Simulation summary

r2SCAN+rVV10 with HSE06 band edges gives R-3 CaPdF6(01-12) on P-4m2 AlInP2(100) [zincblende (110)] a valence offset (film less substrate) of -3.66 eV and a conduction offset (film less substrate) of -1.41 eV.

r2SCAN+rVV10 with HSE06 band edges gives ZnSe (100)/AlInN2 (100) [wurtzite (11-20)] a valence offset (film less substrate) of 0.02 eV and a conduction offset (film less substrate) of -0.16 eV.

r2SCAN+rVV10 predicts that ZnSe (100)/ZnGeAs2 (100), coincidence cell 2 (remark: not checked against measurements) has a valence offset (film less substrate) of -0.53 eV and a conduction offset (film less substrate) of 0.65 eV.

r2SCAN+rVV10 with HSE06 band edges gives LaInO3 (110)/AgCoO2 (0001) a valence offset (film less substrate) of -0.89 eV and a conduction offset (film less substrate) of 0.67 eV.

r2SCAN+rVV10 with HSE06 band edges gives TiO2 (112) (I4_1/amd)/Si3Ge (110) [diamond structure (100)] a valence offset (film less substrate) of -3.48 eV and a conduction offset (film less substrate) of -0.71 eV.

r2SCAN+rVV10 with HSE06 band edges gives Cmc21 Mg2PN3(100) on P3221 SiO2(10-10) a valence offset (film less substrate) of 3.88 eV and a conduction offset (film less substrate) of 1.17 eV.

r2SCAN+rVV10 with HSE06 band edges predicts that NaI (100)/CaTe (100), coincidence cell 2 has a valence offset (film less substrate) of -1.67 eV and a conduction offset (film less substrate) of 0.776 eV.

r2SCAN+rVV10 with HSE06 band edges predicts that Rb2O (100)/MgF2 (100), coincidence cell 3 has a valence offset (film less substrate) of 8.23 eV and a conduction offset (film less substrate) of 1.35 eV.